PtAg3 (space group C2/m, no. 12)
functional: EAM (force field)
volume of the conventional unit cell (8 atoms): 127.2 Å³

Zr4TiNb5Al2 (space group Pm, no. 6)
functional: DFT-r2SCAN
conventional cell volume: 233.8 Å³
number of formula units Z: 1

rock-salt RbBr
functional: DFT-PBE
cell volume V: 345.7 Å³
number of atoms in the cell: 8
volume per atom: 43.21 Å³

CuAu-type NiPt
functional: DFT-PBEsol
conventional cell volume: 25.66 Å³
number of atoms in the cell: 2
volume per atom: 12.83 Å³

Y2CuAl (space group P4/mmm, no. 123)
functional: PET-OMAD-S (machine-learned potential)
volume of the unit cell: 86.00 Å³
number of atoms in the cell: 4
volume per atom: 21.50 Å³

Fe4Co3Ga (space group Im-3m, no. 229)
functional: DFT-r2SCAN
cell volume V (Z = 2): 189.8 Å³
volume per atom: 11.86 Å³

CuReO4 (space group I-4)
functional: DFT-r2SCAN
cell volume V (12 atoms): 274.3 Å³

Sb2Te3 (space group R-3m)
functional: DFT (LDA)
cell volume (hexagonal axes): 457.8 Å³
number of formula units Z: 3

TiVSi2 (space group Immm, no. 71)
functional: PET-MAD-S 1.6 (machine-learned potential)
volume of the unit cell: 108.8 Å³
number of formula units Z: 2

WS (space group I4_1md, no. 109)
functional: SCAN+rVV10
cell volume V (8 atoms): 113.5 Å³
volume per atom: 14.19 Å³

CoSBr (space group Pmmn, no. 59)
functional: rev-vdW-DF2
cell volume V (Z = 2): 116.8 Å³

TlTaF6 (space group Fm-3m, no. 225)
functional: DFT-HSE06
cell volume V (32 atoms): 870.4 Å³
volume per atom: 27.20 Å³